First-principles data

| Crystal | Symmetry | Functional | Remark | Result |
|---|---|---|---|---|
| Li2GeV2SiO10 | Pm | r2SCAN | - | unit-cell volume 186.1 Å³; number of formula units Z 1 |
| tetragonal V7Cr | I4/mmm, #139 | HSE06 | - | cell volume 204.0 Å³; number of atoms in the cell 16; volume per atom 12.75 Å³ |
| rhombohedral CsSrF3 (cesium strontium trifluoride) | R-3c, #167 | vdW-DF-cx | - | unit cell volume (hexagonal axes, Z = 6) 642.1 Å³ |
| orthorhombic Cs4HF2Br | Pmmm, #47 | HSE06 | - | cell volume 280.9 Å³; number of formula units Z 1 |
| Fe3Ge | Pm-3m | PBEsol | - | volume of the conventional unit cell 46.03 Å³; number of atoms in the cell 4 |
| hexagonal V4InAlC2 | P-6m2, #187 | r2SCAN | - | unit cell volume 100.3 Å³; number of atoms in the cell 8 |
| tetragonal PtSeO4 | I-4, #82 | r2SCAN | - | unit cell volume (12 atoms) 162.0 Å³ |
| trigonal SrCu2S2 | P-3m1, #164 | MS0 | - | unit cell volume 92.68 Å³; number of formula units Z 1; volume per atom 18.54 Å³ |
| monoclinic ZnSnN2 (zinc tin nitride) | Pm, #6 | PBE | - | unit cell volume (16 atoms) 225.2 Å³; volume per atom 14.07 Å³ |
| Ta4W3Rh | Pmmm | r2SCAN | - | conventional cell volume (8 atoms) 132.6 Å³ |
| monoclinic Tl2ScSnSe4 | P2/m, #10 | r²SCAN+rVV10 | - | cell volume (Z = 1) 212.6 Å³ |
| monoclinic ZrMoS4 | Cm, #8 | GFN1-xTB (tight binding) | doubtful: it relaxed to a cell whose proportions differ from the given one's by over 8% | unit-cell volume (Z = 2) 232.6 Å³ |
| trigonal WVN2 | P-3m1, #164 | SevenNet-0 (machine-learned potential) | - | unit cell volume (Z = 1) 38.03 Å³ |
| orthorhombic RbNaGeAs2 | Ima2, #46 | PET-OMat-S (machine-learned potential) | - | cell volume V 662.7 Å³; number of formula units Z 4 |
| Ti2VCN2 | I4/mmm | optB88-vdW | - | volume of the unit cell (12 atoms) 113.0 Å³ |
| orthorhombic V3CrB2 | Amm2, #38 | r2SCAN | - | volume of the conventional unit cell 122.4 Å³; number of formula units Z 2 |
| cubic VAl12 | Im-3, #204 | r2SCAN | - | cell volume (26 atoms) 425.8 Å³ |
| Nb4PdIn | P2/m | BEEF-vdW | - | unit cell volume (6 atoms) 109.3 Å³; volume per atom 18.22 Å³ |
| monoclinic Zn2CdHg4STe6 | Cm, #8 | PBEsol | - | unit cell volume (28 atoms) 863.8 Å³ |
| trigonal BaLaPd2Sb2 | P-3m1, #164 | vdW-DF3-opt1 | - | unit cell volume (6 atoms) 162.2 Å³ |
| Mo2WIr3AlGe2 | Pm | PBEsol | - | volume of the conventional unit cell 133.0 Å³; number of atoms in the cell 9 |
| Sn3SiGeC3 | R3m | PET-OMat-S (machine-learned potential) | - | volume of the conventional unit cell (hexagonal axes, Z = 3) 418.9 Å³; volume per atom 17.46 Å³ |
| C6H11NO5 | P1 | rVV10 | - | conventional cell volume 185.7 Å³; number of formula units Z 1; volume per atom 8.073 Å³ |
| orthorhombic Co2WCl7 | Pmc21, #26 | r²SCAN+U | - | conventional cell volume (20 atoms) 602.2 Å³ |